DFT results

We ran PET-OMat-S (machine-learned potential) on hexagonal YAlGe (space group P-6m2, no. 187) and found that its volume of the unit cell (Z = 1) is 62.63 Å³.

We ran r2SCAN+rVV10 on tetragonal Ba2SrTi2O7 (space group I4/mmm, no. 139) and found that its volume of the unit cell is 329.3 Å³ and its number of atoms in the cell is 24.

When rhombohedral BaS (space group R3m, no. 160) is calculated with r2SCAN, the volume of the unit cell (hexagonal axes, 12 atoms) is 395.3 Å³ and the volume per atom is 32.94 Å³.

We ran AM05 on wurtzite MgTe and found that its volume of the unit cell (Z = 2) is 137.9 Å³.

We ran PBEsol on rhombohedral Pd3MoSe5 (space group R3, no. 146) and found that its volume of the unit cell (hexagonal axes) is 492.9 Å³ and its number of atoms in the cell is 27.

We ran HSE06 on orthorhombic NaAs3O4Br2 (space group Amm2, no. 38) and found that its volume of the unit cell is 318.5 Å³ and its number of atoms in the cell is 20.

We ran PET-OMat-S (machine-learned potential) on triclinic MgZnCdGe3As6 (space group P1, no. 1) and found that its volume of the unit cell is 302.9 Å³, its number of atoms in the cell is 12 and its volume per atom is 25.24 Å³.

We ran r2SCAN+rVV10 on Be2TeSe (space group Pna21) and found that its volume of the unit cell is 314.1 Å³ and its number of formula units Z is 4.

When monoclinic TaTi3Mo5 (space group Cm, no. 8) is calculated with PBEsol, the volume of the unit cell (18 atoms) is 281.9 Å³.

When orthorhombic TaV14W (space group Cmmm, no. 65) is calculated with r2SCAN, the volume of the unit cell (Z = 2) is 443.5 Å³.

We ran PBE on monoclinic MgMnSe2 (space group Cm, no. 8) and found that its volume of the unit cell is 632.7 Å³ and its number of atoms in the cell is 24.

When monoclinic YAl3O6 (space group C2/m, no. 12) is calculated with PBE, the volume of the unit cell (Z = 2) is 233.5 Å³ and the volume per atom is 11.68 Å³.

When tetragonal IrTi4Al5 (space group P4/mmm, no. 123) is calculated with PET-MAD-S 1.6 (machine-learned potential), the volume of the unit cell is 157.0 Å³ and the number of atoms in the cell is 10.

We ran LDA on trigonal AuScAsCl (space group P3m1, no. 156) (remark: doubtful: it relaxed to a cell whose proportions differ from the given one's by over 8%) and found that its volume of the unit cell is 88.25 Å³ and its number of formula units Z is 1.

When K4(SO4)Te (space group R3m) is calculated with r2SCAN+rVV10, the volume of the unit cell (hexagonal axes) is 792.9 Å³ and the number of formula units Z is 3.

When Ta2NbGe6 (space group C222) is calculated with HISS, the volume of the unit cell is 283.3 Å³, the number of atoms in the cell is 18 and the volume per atom is 15.74 Å³.

We ran HSE06+D3(BJ) on rhombohedral AlSe (space group R3m, no. 160) and found that its volume of the unit cell (hexagonal axes) is 284.1 Å³ and its number of formula units Z is 6.

When quartz (SiO2) (space group P3221, no. 154) is calculated with PET-OMAD-S+D3(BJ) (machine-learned potential), the volume of the unit cell is 111.1 Å³ and the number of atoms in the cell is 9.

We ran r2SCAN+rVV10 on C22H16N2O8 (space group P-1) and found that its volume of the unit cell is 446.4 Å³ and its number of atoms in the cell is 48.

We ran rigid-ion Morse (force field) on Mg2SnO4 (space group P-3m1) and found that its volume of the unit cell (14 atoms) is 173.8 Å³.

We ran PBE on rhombohedral MoMn (space group R-3m, no. 166) (remark: not the ground state; doubtful) and found that its volume of the unit cell (hexagonal axes, Z = 3) is 83.90 Å³.

When Ge3Hf3N8 (space group Cc) is calculated with PBE, the volume of the unit cell is 837.5 Å³ and the number of atoms in the cell is 56.

When trigonal In2HfF6 (space group P-3m1, no. 164) is calculated with r2SCAN+rVV10, the volume of the unit cell is 155.8 Å³ and the number of formula units Z is 1.

When rhombohedral SrVSb2 (space group R-3m, no. 166) is calculated with MACE-MPA-0 (machine-learned potential) (remark: doubtful: it relaxed to a cell whose proportions differ from the given one's by over 8%), the volume of the unit cell (hexagonal axes) is 333.0 Å³, the number of atoms in the cell is 12 and the volume per atom is 27.75 Å³.

We ran r2SCAN on Dy3RuPt2Sn3 (space group P-62m) and found that its volume of the unit cell (Z = 1) is 191.2 Å³.

When BaNi3Zn2 (space group P6/mmm) is calculated with HSE06, the volume of the unit cell is 98.66 Å³, the number of atoms in the cell is 6 and the volume per atom is 16.44 Å³.

We ran PET-OMat-S (machine-learned potential) on YNi4B (space group P6/mmm) and found that its volume of the unit cell is 148.2 Å³ and its number of atoms in the cell is 12.

We ran optB88-vdW on monoclinic HfPtS4 (space group P2/m, no. 10) and found that its volume of the unit cell is 124.7 Å³, its number of atoms in the cell is 6 and its volume per atom is 20.78 Å³.

We ran r2SCAN on Hf2GeC (space group P63/mmc) and found that its volume of the unit cell (Z = 2) is 126.6 Å³.

We ran PBEsol+D3 on rhombohedral Ca3Zn3BiSb2H3 (space group R3, no. 146) and found that its volume of the unit cell (hexagonal axes) is 682.5 Å³ and its number of formula units Z is 3.

When orthorhombic CsBa2PaS5 (space group Immm, no. 71) is calculated with r2SCAN+rVV10, the volume of the unit cell is 591.5 Å³, the number of atoms in the cell is 18 and the volume per atom is 32.86 Å³.

We ran PET-OMat-S (machine-learned potential) on Nb2Al3 (space group C2/m) and found that its volume of the unit cell is 168.4 Å³, its number of formula units Z is 2 and its volume per atom is 16.84 Å³.